Simulation summary

HSE06 hybrid DFT run on diamond cubic silicon, substitutional gold atom complexed with oxygen in an interstitial position finished: net spin moment (charge +1) = 0 μB, net spin moment (charge 0) = 1 μB, net spin moment (charge -1) = 0 μB
r2SCAN meta-GGA run on LiLa2SbO6 [P21/c], (010) surface, ending in O over O, from the bulk band edges finished: surface electron affinity = 1.73 eV